1. Pd(111) on Sr-ended SrHfO3(101) (orthorhombic perovskite structure): r2SCAN+rVV10 with HSE06 band edges n-type Schottky barrier height 3.27 eV
2. Be/BeTe(001) Schottky contact: r2SCAN with HSE06 band edges (remark: this method failed a lab check: a barrier's change between two contacts on one III–V crystal; this method failed a lab check: a barrier's change between two nitrides or other such compounds on Si or Ge) n-type Schottky barrier height 1.49 eV, p-type Schottky barrier height 0.92 eV